compound  space group  functional  result
Ba$_{6}$P$_{2}$NBr$_{3}$  C2/m, no. 12  r2SCAN+rVV10  hull distance 25 meV per atom; cohesion energy 4.18 eV/atom; density ρ 4.62 g/cm^3
KPbPuBr$_{6}$  P4$_{2}$nm, no. 102  r2SCAN+U  hull distance 37 meV per atom; density ρ 4.57 g/cm^3
RbNaGa$_{2}$Br$_{8}$  R$\bar{3}$, no. 148  r2SCAN+rVV10  hull distance 0.0 meV per atom; cohesion energy 2.97 eV/atom; density ρ 3.90 g/cm^3
Na$_{2}$ThGeSe$_{4}$  P2/m, no. 10  r2SCAN+rVV10  hull distance 56 meV per atom; cohesion energy 4.27 eV/atom; density ρ 5.38 g/cm^3; ΔE$_{f}$ with SOC -1.330 eV/atom